Calculated properties

Q: What does r²SCAN+rVV10 give for Ag2InSe3 (Cc)?
A: The energy above hull is 72 meV/atom, the cohesive energy is 3.14 eV/atom, the states at Fermi level is 0.52 per eV per atom, the unenhanced Sommerfeld coefficient is 7.38 mJ/(mol K²) and the density is 5.86 g/cm³.

Task: estimate the r2SCAN meta-GGA result for Pt2Zn (I4/mmm).
Answer: energy above hull 17 meV/atom, cohesive energy 4.71 eV/atom, states at Fermi level 0.37 per eV per atom, unenhanced Sommerfeld coefficient 2.61 mJ/(mol K²), density 17.37 g/cm³ and formation energy with spin-orbit coupling -0.407 eV/atom

Task: estimate the r²SCAN, harmonic, at constant volume result for intermetallic Zr$_2$Nb$_2$Zn (I4/mmm, no. 139).
Answer: harmonic heat capacity at 298 K by r2SCAN 119.5 J/(mol K)

Task: estimate the r²SCAN+rVV10 result for melt-quenched amorphous SiO$_2$–GeO$_2$ (64 mol% SiO$_2$, 36 mol% GeO$_2$) (remark: a learned potential made the glass).
Answer: vibrational entropy at 300 K 1.90 k_B per atom and zero-point energy 95.8 meV/atom

Task: estimate the r²SCAN, harmonic result for BiCo$_{16}$Ge$_8$Ti$_7$ (Fm-3m, no. 225).
Answer: ratio of the lowest phonon gap's upper edge to its lower (1 if there is no gap) by r2SCAN 1.04, zero-point energy by r2SCAN 37.1 meV per atom and vibrational entropy at 298 K by r2SCAN 906 J/(mol K)

Task: estimate the PBEsol+DMFT result for C11b molybdenum digermanide (MoGe2) (-3.6% uniaxial strain along [100]).
Answer: electronic heat capacity coefficient γ 2.433 mJ/(mol K²)

Q: What does r²SCAN, harmonic, at constant volume give for the niobium selenide Nb$_2$Se (C2/m, no. 12)?
A: The harmonic heat capacity at 298 K by r2SCAN is 70.5 J/(mol K).

Task: estimate the r2SCAN meta-GGA result for intermetallic Ba$_3$Ag$_2$Ga$_9$ (Immm, no. 71).
Answer: energy above hull 94 meV/atom, cohesive energy 3.04 eV/atom, states at Fermi level 0.30 per eV per atom, unenhanced Sommerfeld coefficient 9.8 mJ/(mol K²) and density 6.51 g/cm³

Task: estimate the r2SCAN meta-GGA result for intermetallic Hf$_3$Ti$_2$Zn (Cmmm, no. 65).
Answer: energy above hull 89 meV/atom, cohesive energy 5.01 eV/atom, states at Fermi level 0.91 per eV per atom, unenhanced Sommerfeld coefficient 12.84 mJ/(mol K²), density 10.01 g/cm³ and formation energy with spin-orbit coupling -0.024 eV/atom

Q: What does harmonic phonons (r²SCAN+U, with PBEsol's Born charges) give for gadolinium titanate (Gd2Ti2O7) (Fd-3m, no. 227) (element: Gd)?
A: The ratio of the lowest phonon gap's upper edge to its lower (1 if there is no gap) by r2SCAN+U is 1.14, the zero-point energy by r2SCAN+U is 62.5 meV per atom, the vibrational entropy at 298 K by r2SCAN+U is 236 J/(mol K), the harmonic heat capacity at 298 K by r2SCAN+U is 214 J/(mol K), the mean frequency of Gd's vibrations by r2SCAN+U is 114 cm⁻¹ and the mean force constant of Gd by r2SCAN+U is 199 N/m.

Task: estimate the DFT (PBEsol) result for intermetallic ScPtBi (F-43m, no. 216).
Answer: lowest optical phonon at the zone centre (negative if imaginary) 136.0 cm⁻¹, mean linear thermal expansion coefficient at 300 K 9.397 10⁻⁶/K, mean Grüneisen parameter at 300 K 1.756, heat capacity at constant pressure at 300 K 72.75 J/(mol K) and entropy at 298.15 K 114.78 J/(mol K)

Q: What does r2SCAN meta-GGA give for La3Pd2Cu3 (Cmcm)?
A: The energy above hull is 29 meV/atom, the cohesive energy is 4.44 eV/atom, the states at Fermi level is 0.63 per eV per atom, the unenhanced Sommerfeld coefficient is 11.92 mJ/(mol K²) and the density is 7.52 g/cm³.

Q: What does r²SCAN+rVV10 give for Ba3SnN (Pm-3m)?
A: The energy above hull is 68 meV/atom, the cohesive energy is 3.71 eV/atom, the states at Fermi level is 1.14 per eV per atom, the unenhanced Sommerfeld coefficient is 13.45 mJ/(mol K²), the density is 5.44 g/cm³ and the formation energy with spin-orbit coupling is -0.732 eV/atom.

Task: estimate the r2SCAN meta-GGA result for a-W$_{75}$Hf$_{11}$Ni$_8$Si$_6$ (at.%) (remark: a learned potential made the glass; some cells are partly ordered).
Answer: states at Fermi level 0.68 per eV per atom and bare Sommerfeld coefficient 1.9 ×10⁻⁴ k_B/K per atom

Q: What does PBEsol+DMFT give for intermetallic Ni$_4$Mg$_3$In$_5$ (P-43m, no. 215)?
A: The electronic heat capacity coefficient γ is 22.03 mJ/(mol K²).

Task: estimate the r2SCAN meta-GGA result for intermetallic BaPd$_5$Au$_7$ (Imm2, no. 44).
Answer: energy above hull 53 meV/atom, cohesive energy 3.84 eV/atom, states at Fermi level 0.41 per eV per atom, unenhanced Sommerfeld coefficient 12.5 mJ/(mol K²), density 14.15 g/cm³ and formation energy with spin-orbit coupling -0.257 eV/atom

Task: estimate the r2SCAN meta-GGA result for intermetallic La$_2$Rh$_4$AgSn$_3$ (P-4m2, no. 115).
Answer: energy above hull 52 meV/atom, cohesive energy 4.91 eV/atom, states at Fermi level 0.50 per eV per atom, unenhanced Sommerfeld coefficient 11.8 mJ/(mol K²), density 8.93 g/cm³ and formation energy with spin-orbit coupling -0.685 eV/atom

Task: estimate the r2SCAN meta-GGA result for intermetallic CrNi$_7$ (P4/mmm, no. 123).
Answer: energy above hull 38 meV/atom, cohesive energy 4.47 eV/atom, states at Fermi level 1.34 per eV per atom, unenhanced Sommerfeld coefficient 25.28 mJ/(mol K²) and density 8.93 g/cm³

Q: What does r²SCAN, harmonic give for GeMoSi (Pnma, no. 62)?
A: The ratio of the lowest phonon gap's upper edge to its lower (1 if there is no gap) by r2SCAN is 1.02, the zero-point energy by r2SCAN is 44.2 meV per atom and the vibrational entropy at 298 K by r2SCAN is 72.6 J/(mol K).

Q: What does r2SCAN meta-GGA give for CuMg(SeO4)2 (P2_1/c)?
A: The vibrational entropy (50 K) is 16 J/(mol K), the vibrational entropy (100 K) is 59 J/(mol K), the vibrational entropy (200 K) is 150 J/(mol K), the vibrational entropy (298 K) is 227 J/(mol K), the vibrational entropy (600 K) is 398 J/(mol K) and the vibrational entropy (1000 K) is 541 J/(mol K).

Task: estimate the r²SCAN+rVV10 result for AuS (C2/m).
Answer: isochoric heat capacity (50 K) 17.8 J/(mol K), isochoric heat capacity (100 K) 28.0 J/(mol K), isochoric heat capacity (200 K) 40.8 J/(mol K), isochoric heat capacity (298 K) 45.2 J/(mol K), isochoric heat capacity (600 K) 48.6 J/(mol K) and isochoric heat capacity (1000 K) 49.4 J/(mol K)

Q: What does r2SCAN meta-GGA give for intermetallic Ba$_8$Pd$_4$Pt (R-3m, no. 166)?
A: The energy above hull is 30 meV/atom, the cohesive energy is 3.48 eV/atom, the states at Fermi level is 0.44 per eV per atom, the unenhanced Sommerfeld coefficient is 13.7 mJ/(mol K²), the density is 5.30 g/cm³ and the formation energy with spin-orbit coupling is -0.511 eV/atom.

Q: What does r2SCAN meta-GGA give for BaSrPtO3 (C2/m)?
A: The vibrational entropy (50 K) is 18.6 J/(mol K), the vibrational entropy (100 K) is 57.6 J/(mol K), the vibrational entropy (200 K) is 124.8 J/(mol K), the vibrational entropy (298 K) is 173.4 J/(mol K), the vibrational entropy (600 K) is 270.0 J/(mol K) and the vibrational entropy (1000 K) is 344.4 J/(mol K).

Task: estimate the PBEsol+DMFT result for TiAl5 (Cm).
Answer: electronic heat capacity coefficient γ 8.238 mJ/(mol K²)

Task: estimate the r2SCAN meta-GGA result for the magnesium cadmium oxide MgCd$_3$O$_4$ (Pmmm, no. 47).
Answer: isochoric heat capacity (50 K) 36.8 J/(mol K), isochoric heat capacity (100 K) 88.8 J/(mol K), isochoric heat capacity (200 K) 148.8 J/(mol K), isochoric heat capacity (298 K) 172.8 J/(mol K), isochoric heat capacity (600 K) 192.0 J/(mol K) and isochoric heat capacity (1000 K) 196.8 J/(mol K)

Task: estimate the r2SCAN meta-GGA result for intermetallic Ca$_4$IrIn (C2/c, no. 15).
Answer: energy above hull 0.0 meV/atom, cohesive energy 3.41 eV/atom, states at Fermi level 0.39 per eV per atom, unenhanced Sommerfeld coefficient 5.58 mJ/(mol K²), density 4.39 g/cm³ and formation energy with spin-orbit coupling -0.420 eV/atom

Task: estimate the r2SCAN meta-GGA result for intermetallic Ru$_4$Ga$_3$Sn (P4/mmm, no. 123).
Answer: energy above hull 25 meV/atom, cohesive energy 4.87 eV/atom, states at Fermi level 0.78 per eV per atom, unenhanced Sommerfeld coefficient 14.72 mJ/(mol K²), density 10.68 g/cm³ and formation energy with spin-orbit coupling -0.251 eV/atom

Q: What does r2SCAN meta-GGA give for the zirconium cobalt gallium hydride Zr$_6$CoGa$_2$H$_{10}$ (P-62c, no. 190)?
A: The energy above hull is 95 meV/atom, the cohesive energy is 4.09 eV/atom, the states at Fermi level is 0.16 per eV per atom, the unenhanced Sommerfeld coefficient is 7.2 mJ/(mol K²) and the density is 6.31 g/cm³.

Task: estimate the r2SCAN meta-GGA result for intermetallic Hf$_3$ZrGa$_2$ (Fmm2, no. 42).
Answer: energy above hull 4 meV/atom, cohesive energy 5.56 eV/atom, states at Fermi level 0.84 per eV per atom, unenhanced Sommerfeld coefficient 11.88 mJ/(mol K²), density 10.73 g/cm³ and formation energy with spin-orbit coupling -0.480 eV/atom

Q: What does r2SCAN meta-GGA give for the gadolinium ruthenium oxide GdRuO$_4$ (P-1, no. 2)?
A: The isochoric heat capacity (50 K) is 18.0 J/(mol K), the isochoric heat capacity (100 K) is 48.0 J/(mol K), the isochoric heat capacity (200 K) is 93.0 J/(mol K), the isochoric heat capacity (298 K) is 116.4 J/(mol K), the isochoric heat capacity (600 K) is 139.2 J/(mol K) and the isochoric heat capacity (1000 K) is 145.8 J/(mol K).

Task: estimate the r²SCAN, quasi-harmonic to first order, at constant pressure, with the electrons' part, if any result for the barium rhodium phosphide BaRh$_5$P$_2$ (Immm, no. 71).
Answer: heat capacity at constant pressure at 300 K by r2SCAN 191.2 J/(mol K)

Q: What does r2SCAN meta-GGA give for Ag$_2$AlInPd$_2$Zr$_2$ (P-4m2, no. 115)?
A: The energy above hull is 58 meV/atom, the cohesive energy is 4.41 eV/atom, the states at Fermi level is 0.37 per eV per atom, the unenhanced Sommerfeld coefficient is 6.96 mJ/(mol K²) and the density is 8.76 g/cm³.